In the lab, Sb2S3 (Pnma) shows a band gap of 1.62 eV.
Q: What does DD-r²SCANH with spin-orbit coupling give for stibnite Sb2S3 (space group Pnma)?
A: The calculated band-gap energy is 1.8 eV.

Q: What does r2SCAN give for trigonal RbK2ScV2O8 (space group P-3m1)?
A: The formation energy from the elements is -2.8 eV atom⁻¹.